Formula & Symmetry & Method & Curie point temperature [K] & Mean-field transition temperature TMF [K] & Paramagnetic Curie–Weiss temperature [K] & Total magnon bandwidth W_mag [meV] \\
\hline
Cr3Co3Sb2O16 & No. 1 & r²SCAN+U & 21 & 161 & 119 & 84 \\